First-principles data

RuV3S6 (P-1)
functional: DFT-r2SCAN
net magnetization: 0.10 μB/atom

Sr3Sc2O5Te (P4/mmm)
functional: WC
remark: doubtful: it includes the strain energy of another functional's geometry
formation energy per atom: -3.03 eV atom⁻¹

NiGaGe (R-3m)
functional: DFT-r2SCAN
product of resistivity and electron mean free path along the least favourable axis: 10.9 ×10⁻¹⁶ Ω m²

Ir2P (111)/SrTe (100) stack
functional: r2SCAN+rVV10
remark: this method failed a lab check: work of separation
work of separation: 1.24 J/m²

amorphous La0.33Ta0.29Ti0.2Ge0.18O1.98
functional: r2SCAN+rVV10
remark: a learned potential made the glass
glass-limit thermal conductivity at 300 K from Cahill's formula: 0.78 W/(m·K)
high-temperature minimum thermal conductivity (Cahill model): 0.85 W/(m·K)
v_L: 4.36 km/s
v_T: 2.23 km/s

BiCuTeO6 (P2/c)
functional: r2SCAN shifted to the HSE06 gap
calculated absorption onset relative to the band gap: 0.05 eV
direct absorption edge (α = 10 μm⁻¹): 2.05 eV
direct optical absorption coefficient α at λ = 589 nm: 16 per μm
ideal solar cell efficiency η (thickness L = 0.5 μm, direct absorption): 24.0 %

AgZn2WO6 (P1)
functional: DFT-r2SCAN
second-order elastic constant C24: -19.4 GPa
second-order elastic constant C25: -37.0 GPa
second-order elastic constant C26: -13.0 GPa
second-order elastic constant C34: -4.5 GPa
second-order elastic constant C35: -26.5 GPa
second-order elastic constant C36: -6.5 GPa

ZrRuO4 (P-1)
functional: DFT-r2SCAN
formation energy per atom: -2.40 eV atom⁻¹

TlCuCl2F (I4/mcm)
functional: DFT-HSE06
calculated minimum direct energy gap: 2.21 eV
calculated energy gap including spin-orbit interaction: 2.17 eV

Fe8N (I4/mmm), double counting: fixed, kelvin: 600
functional: r2SCAN+DMFT at 600 K with a fixed double counting
percentage of magnetic-ion-derived states at the poorer edge of the DMFT gap E_g, reported as 0 if E_g is zero or set by a wide band: 0.00 %

Pb on H-terminated diamond(001)
functional: DFT-r2SCAN
interfacial energy: 0.69 J/m²

tetragonal barium tungstate
functional: B3LYP, of the electrons alone, at long wavelengths
double refraction: 0.005
index of refraction: 1.752
measured: refractive index 1.84 (tetragonal, at 1064 nm)